Computed values

Calculations on KAgTe (space group P4/nmm) with PBEsol yield a unit cell volume (6 atoms) of 175.5 Å³.
Calculations on CsMgAuSe₂ (space group P2/c) with r2SCAN+D3(BJ)+SOC yield a unit cell volume of 291.4 Å³ and a number of atoms in the cell of 10.
With r2SCAN, we obtain for GdY₆ScSi₈O₂₈ (space group P1) a unit cell volume (44 atoms) of 558.8 Å³.
With PET-MAD-S 1.6 (machine-learned potential), we obtain for SrLaAg₂Pb₂ (space group P3̄m1) a unit cell volume of 172.1 Å³, a number of atoms in the cell of 6 and a volume per atom of 28.68 Å³.
Calculations on Zn₃S₂Te (space group P3m1) with LDA yield a unit cell volume of 127.9 Å³ and a number of atoms in the cell of 6.
With PBE+U, we obtain for CuCrP₂O₇ (space group C2) a unit cell volume of 245.7 Å³ and a number of formula units Z of 2.
With LDA, we obtain for Yb6Nb13C18 (space group R-3) a unit cell volume (hexagonal axes, Z = 3) of 1303 Å³.
With r2SCAN, we obtain for YScCo₄Si₄ (space group P4/mmm) a unit cell volume (10 atoms) of 139.2 Å³.
With LDA, we obtain for NbRh (space group P4/mmm) a unit cell volume (2 atoms) of 30.02 Å³ and a volume per atom of 15.01 Å³.
Calculations on Zr₃RuZn₂ (space group P4/mmm) with PBEsol yield a unit cell volume of 105.1 Å³ and a number of atoms in the cell of 6.
Calculations on Si2SnGe (space group Cc) with GFN1-xTB (tight binding) yield a unit cell volume of 393.7 Å³, a number of formula units Z of 4 and a volume per atom of 24.61 Å³.
Calculations on MgBe₆C₂N₂ (space group P4̄m2) with r2SCAN yield a unit cell volume of 83.60 Å³ and a number of atoms in the cell of 11.
With r2SCAN, we obtain for Nb₃Si (space group I4̄) a unit cell volume (Z = 8) of 545.1 Å³.
With r2SCANh, we obtain for RuSe₂ (space group Pa3̄) a unit cell volume of 210.7 Å³ and a number of atoms in the cell of 12.
Calculations on IrSbS (space group Pmn2₁) with r2SCAN yield a unit cell volume of 116.5 Å³ and a number of formula units Z of 2.
Calculations on PdAgO₂ (space group P2/m) with PET-OMAD-S (machine-learned potential) yield a unit cell volume (8 atoms) of 103.8 Å³.
With HSE06, we obtain for chalcopyrite CuGaS2 (space group I-42d) a unit cell volume (Z = 4) of 303.2 Å³.
Calculations on NbVP2 (space group Imm2) with MACE-MPA-0 (machine-learned potential) yield a unit cell volume (Z = 2) of 115.8 Å³ and a volume per atom of 14.48 Å³.
Calculations on Cu2GeTe3 (space group Imm2) with PBEsol yield a unit cell volume (12 atoms) of 314.0 Å³ and a volume per atom of 26.17 Å³.
With r2SCAN+rVV10, we obtain for SrTiO3 (space group R3m) a unit cell volume (hexagonal axes) of 178.8 Å³ and a number of formula units Z of 3.
With r2SCAN, we obtain for Ca2Pd9As3 (space group C2/c) a unit cell volume of 940.8 Å³, a number of formula units Z of 4 and a volume per atom of 16.80 Å³.
With WC, we obtain for KH₂N (space group P2₁/m) a unit cell volume of 101.1 Å³, a number of formula units Z of 2 and a volume per atom of 12.64 Å³.
With PET-OMAD-S (machine-learned potential), we obtain for MgTiB4 (space group Pmmm) a unit cell volume of 53.10 Å³ and a number of atoms in the cell of 6.
Calculations on TaMoW2 (space group Fm-3m) with HSE06 yield a unit cell volume of 258.6 Å³ and a number of atoms in the cell of 16.